Calculated properties

| Crystal | Space group | Functional | Remark | Direct absorption edge (α = 1 μm⁻¹) [eV] | Theoretical E_onset − Eg [eV] | Direct absorption edge (α = 10 μm⁻¹) [eV] | Direct optical absorption coefficient α at λ = 589 nm [per μm] | Ideal solar cell efficiency for a 0.5 μm thick absorber with direct absorption only [%] |
|---|---|---|---|---|---|---|---|---|
| MnFe2Cl8 | C2/m | r2SCAN+U+rVV10 shifted to the HSE06 gap | - | 2.95 | 0.05 | 3.14 | 0.00 | 5.2 |
| palladium tetrafluoride | #19 | r2SCAN shifted to the HSE06 gap | - | 2.79 | 0.02 | 3.37 | 0.00 | 7.1 |
| Sr2Al(CO3)F5 | #14 | r2SCAN shifted to the HSE06 gap | - | 7.95 | 0.37 | 8.84 | 0.00 | 0.0 |
| C6H4N3Cl | P-1 | r2SCAN+rVV10 shifted to the HSE06 gap | - | 3.72 | 0.01 | 3.77 | 0.00 | 0.5 |
| Rb2LiLaBr6 | P21/c | r2SCAN+rVV10 shifted to the HSE06 gap | - | 5.73 | 0.08 | 5.81 | 0.00 | 0.0 |
| Cs2CeW3O12 | #166 | r2SCAN shifted to the HSE06 gap | - | 3.79 | 0.48 | 4.00 | 0.00 | 0.5 |
| tetragonal scheelite bismuth vanadate | #88 | r2SCAN shifted to the HSE06 gap | - | 3.37 | 0.08 | 3.41 | 0.00 | 1.8 |
| CsAgZnSe2 | #67 | r2SCAN+rVV10 shifted to the HSE06 gap | - | 3.30 | 0.46 | 3.55 | 0.00 | 2.3 |
| Rb3NdTm2Se6 | #12 | r2SCAN+rVV10 shifted to the HSE06 gap | 4f levels left out | 3.44 | 0.74 | 3.56 | 0.00 | 1.3 |
| SrGeN2 | #14 | r2SCAN shifted to the HSE06 gap | - | 4.12 | 0.19 | 4.86 | 0.00 | 0.0 |
| LiMnBr3 | P21/m | r2SCAN+U+rVV10 shifted to the HSE06 gap | - | 4.92 | 0.24 | 5.58 | 0.00 | 0.0 |
| Hg2CdGeF6 | #12 | r2SCAN+rVV10 shifted to the HSE06 gap | - | 3.35 | 0.15 | 4.25 | 0.00 | 1.9 |